{"formula": "silver(II) oxide", "sg": "P2_1/c", "xc": "r²SCAN", "F_vib(50 K) [meV per atom]": 50, "F_vib(100 K) [meV per atom]": 46, "F_vib(200 K) [meV per atom]": 30, "F_vib(298 K) [meV per atom]": 5, "F_vib(600 K) [meV per atom]": -109, "F_vib(1000 K) [meV per atom]": -318}
{"formula": "Ruddlesden-Popper Ca3Ti2O7", "xc": "r²SCAN", "F_vib(50 K) [meV per atom]": 63, "F_vib(100 K) [meV per atom]": 62, "F_vib(200 K) [meV per atom]": 53, "F_vib(298 K) [meV per atom]": 37, "F_vib(600 K) [meV per atom]": -49, "F_vib(1000 K) [meV per atom]": -219}
{"formula": "Cs6K3AlSb4", "sg": "P6_3/mmc", "xc": "r²SCAN+rVV10", "F_vib(50 K) [meV per atom]": 13, "F_vib(100 K) [meV per atom]": 2, "F_vib(200 K) [meV per atom]": -35, "F_vib(298 K) [meV per atom]": -84, "F_vib(600 K) [meV per atom]": -278, "F_vib(1000 K) [meV per atom]": -596}
{"formula": "V3AlC2", "sg": "P6_3/mmc", "xc": "r²SCAN", "F_vib(50 K) [meV per atom]": 76, "F_vib(100 K) [meV per atom]": 75, "F_vib(200 K) [meV per atom]": 70, "F_vib(298 K) [meV per atom]": 57, "F_vib(600 K) [meV per atom]": -14, "F_vib(1000 K) [meV per atom]": -163}